Simulation summary

We ran r²SCAN on AlSc2Si2 [P4/mbm, #127] and found that its volume-specific absorption cross-section σ_abs/V of a small sphere in H₂O (400–700 nm) is 11 μm²/μm³ and its volume-specific absorption cross-section σ_abs/V of a small sphere in H₂O (700–1350 nm) is 4.8 μm²/μm³.

We ran r2SCAN+rVV10 on La4PdPTe2 [P2/m] and found that its volume-specific absorption cross-section σ_abs/V of a small sphere in H₂O (400–700 nm) is 12 μm²/μm³ and its volume-specific absorption cross-section σ_abs/V of a small sphere in H₂O (700–1350 nm) is 13 μm²/μm³.

When ZnMnHf2 [P4/mmm, #123] is calculated with r²SCAN, the volume-specific absorption cross-section σ_abs/V of a small sphere in H₂O (400–700 nm) is 15 μm²/μm³ and the volume-specific absorption cross-section σ_abs/V of a small sphere in H₂O (700–1350 nm) is 5.8 μm²/μm³.

When ScAg3Al2 [P63/mmc] is calculated with r²SCAN, the volume-specific absorption cross-section σ_abs/V of a small sphere in H₂O (400–700 nm) is 19 μm²/μm³ and the volume-specific absorption cross-section σ_abs/V of a small sphere in H₂O (700–1350 nm) is 6.1 μm²/μm³.

We ran r²SCAN on La2Rh4CuSb3 [P-4m2] and found that its volume-specific absorption cross-section σ_abs/V of a small sphere in H₂O (400–700 nm) is 18 μm²/μm³ and its volume-specific absorption cross-section σ_abs/V of a small sphere in H₂O (700–1350 nm) is 6.2 μm²/μm³.

When CuRh3Y4 [P4/mmm, #123] is calculated with r²SCAN, the volume-specific absorption cross-section σ_abs/V of a small sphere in H₂O (400–700 nm) is 23 μm²/μm³ and the volume-specific absorption cross-section σ_abs/V of a small sphere in H₂O (700–1350 nm) is 6.7 μm²/μm³.

When Bi3ZnZr5 [P6_3/mcm, #193] is calculated with r²SCAN, the volume-specific absorption cross-section σ_abs/V of a small sphere in H₂O (400–700 nm) is 15 μm²/μm³ and the volume-specific absorption cross-section σ_abs/V of a small sphere in H₂O (700–1350 nm) is 4.8 μm²/μm³.

We ran r²SCAN on Zn2LaAs2 [P-3m1, #164] and found that its volume-specific absorption cross-section σ_abs/V of a small sphere in H₂O (400–700 nm) is 11 μm²/μm³ and its volume-specific absorption cross-section σ_abs/V of a small sphere in H₂O (700–1350 nm) is 9.3 μm²/μm³.

We ran r²SCAN on PtRuTa2 [P4/mmm, #123] and found that its volume-specific absorption cross-section σ_abs/V of a small sphere in H₂O (400–700 nm) is 10 μm²/μm³ and its volume-specific absorption cross-section σ_abs/V of a small sphere in H₂O (700–1350 nm) is 6.6 μm²/μm³.

When InIrLi2 [F-43m, #216] is calculated with r²SCAN, the volume-specific absorption cross-section σ_abs/V of a small sphere in H₂O (400–700 nm) is 24 μm²/μm³ and the volume-specific absorption cross-section σ_abs/V of a small sphere in H₂O (700–1350 nm) is 4.2 μm²/μm³.

When Ca2Ag3Au2 [C2/m] is calculated with r²SCAN, the volume-specific absorption cross-section σ_abs/V of a small sphere in H₂O (400–700 nm) is 34 μm²/μm³ and the volume-specific absorption cross-section σ_abs/V of a small sphere in H₂O (700–1350 nm) is 5.3 μm²/μm³.

When Rh2La3Ge7 [Cmmm, #65] is calculated with r²SCAN, the volume-specific absorption cross-section σ_abs/V of a small sphere in H₂O (400–700 nm) is 15 μm²/μm³ and the volume-specific absorption cross-section σ_abs/V of a small sphere in H₂O (700–1350 nm) is 5.4 μm²/μm³.